DFT results

When V_O in KScO₂ (space group R3̄m, No. 166) is calculated with HSE06 hybrid DFT (remark: further charges may be stable), the charge-state transition level (2+/1+) referenced to the VBM is 2.83 eV, the charge-state transition level (2+/1+) under the CBM is 2.54 eV, the charge-state transition level (1+/0) referenced to the VBM is 4.18 eV and the donor ionization energy (1+/0) is 1.18 eV.

When YScO₂Te (space group P2₁/m, No. 11) is calculated with r2SCAN meta-GGA, the energy spacing of the two uppermost valence bands is 0.53 eV.

When ordered Ba₀.₅Sr₀.₅Zn₅ (space group Pmmm, No. 47) is calculated with r2SCAN meta-GGA, the partial DOS of Ba 5d states at EF per eV and Ba atom is 0.88, the partial DOS of Sr 4d states at EF per eV and Sr atom is 0.72 and the partial DOS of Zn 3d states at EF per eV and Zn atom is 0.007.

We ran r2SCAN+rVV10 on SmGaSb₂ (space group C222₁, No. 20) and found that its unscreened Drude plasma energy is 3.42 eV, its minimum unscreened ħω_p over polarizations is 1.17 eV, its ħω of the lowest plasmon is 15.03 eV, its solar-weighted absorptance of an optically thick sample is 46 %, its luminous transmittance of a 10 nm thick film is 23 % and its width of the hyperbolic region is 0.28 eV.